{"compound": "Sc2ZrTiCo4", "space_group": "P4/mmm", "method": "PBEsol+DMFT", "coefficient of the T-linear term in the electronic heat capacity [mJ/(mol K²)]": 36.096}
{"compound": "tetragonal Ge1 Ni1 Zr4", "space_group": "I422", "system": "(100) surface plane, 6.5 Å film", "method": "PBEsol+DMFT", "coefficient of the T-linear term in the electronic heat capacity [mJ/(mol K²)]": 13.878}
{"compound": "monoclinic Al1 La2 Ni1 O6", "space_group": "C2/m", "method": "r²SCAN+U", "phonon entropy Sph(50 K) [J/(mol K)]": 12, "phonon entropy Sph(100 K) [J/(mol K)]": 47, "phonon entropy Sph(200 K) [J/(mol K)]": 129, "phonon entropy Sph(298 K) [J/(mol K)]": 199, "phonon entropy Sph(600 K) [J/(mol K)]": 352, "phonon entropy Sph(1000 K) [J/(mol K)]": 474}
{"compound": "NiAg", "space_group": "R-3m", "method": "PBEsol+DMFT", "coefficient of the T-linear term in the electronic heat capacity [mJ/(mol K²)]": 24.38}
{"compound": "Ta5NbC3Se6", "space_group": "Cm", "method": "PBEsol+DMFT", "coefficient of the T-linear term in the electronic heat capacity [mJ/(mol K²)]": 7.18}
{"compound": "dhcp palladium (Pd)", "space_group": "P63/mmc", "experimental value": "Pd (Fm-3m): linear thermal expansion coefficient 12 10⁻⁶/K (273 to 573 K), heat capacity 26.3 J/(mol K) (273 to 373 K, mean over range), standard entropy 37.61 J/(mol K) (298 K); Pd (fcc, Fm-3m): Grüneisen parameter 2.23 (298 K, from expansion, compressibility and heat capacity)", "method": "DFT (r2SCAN)", "lowest Γ-point phonon frequency excluding acoustic modes (imaginary reported as negative) [cm^-1]": 49.35, "average linear CTE at room temperature [ppm/K]": 11.81, "overall Grueneisen parameter (T = 300 K)": 2.358, "isobaric heat capacity Cp at room temperature [J/(mol K)]": 25.89, "standard entropy at 298.15 K [J/(mol K)]": 38.08}
{"compound": "LiPr2(CN2)2F3", "space_group": "C2/c", "method": "DFT (r2SCAN)", "phonon entropy Sph(50 K) [J/(mol K)]": 14, "phonon entropy Sph(100 K) [J/(mol K)]": 59, "phonon entropy Sph(200 K) [J/(mol K)]": 160, "phonon entropy Sph(298 K) [J/(mol K)]": 241, "phonon entropy Sph(600 K) [J/(mol K)]": 412, "phonon entropy Sph(1000 K) [J/(mol K)]": 551}
{"compound": "orthorhombic Ba1 Ni2 P2", "space_group": "Fddd", "method": "DFT (r2SCAN)", "energy above hull (E_hull) [meV per atom]": 29, "cohesive energy [eV per atom]": 4.48, "density of states at the Fermi level [per eV per atom]": 0.60, "γ_bare [mJ/(mol K²)]": 7.10, "density ρ [g/cm3]": 5.82}
{"compound": "L12 Ag3Au", "space_group": "Pm-3m", "method": "DFT (r2SCAN)", "energy above hull (E_hull) [meV per atom]": 0.0, "cohesive energy [eV per atom]": 3.07, "density of states at the Fermi level [per eV per atom]": 0.25, "γ_bare [mJ/(mol K²)]": 2.36, "density ρ [g/cm3]": 12.48, "ΔEf with SOC [eV per atom]": -0.058}
{"compound": "orthorhombic Hf1 Nb2 O8 W1", "space_group": "Cmmm", "system": "on the lattice of Nb2WTiO8", "method": "PBEsol+DMFT", "coefficient of the T-linear term in the electronic heat capacity [mJ/(mol K²)]": 23.15}
{"compound": "monoclinic Br3 Ga1 Li1", "space_group": "P21/m", "method": "r²SCAN+rVV10", "phonon entropy Sph(50 K) [J/(mol K)]": 37.0, "phonon entropy Sph(100 K) [J/(mol K)]": 87.0, "phonon entropy Sph(200 K) [J/(mol K)]": 158.5, "phonon entropy Sph(298 K) [J/(mol K)]": 205.0, "phonon entropy Sph(600 K) [J/(mol K)]": 290.0, "phonon entropy Sph(1000 K) [J/(mol K)]": 353.0}
{"compound": "tetragonal Au1 O4 Pd2", "space_group": "I41/a", "method": "DFT (r2SCAN)", "energy above hull (E_hull) [meV per atom]": 0.0, "cohesive energy [eV per atom]": 3.72, "density of states at the Fermi level [per eV per atom]": 0.18, "γ_bare [mJ/(mol K²)]": 2.94, "density ρ [g/cm3]": 9.30, "ΔEf with SOC [eV per atom]": -0.447}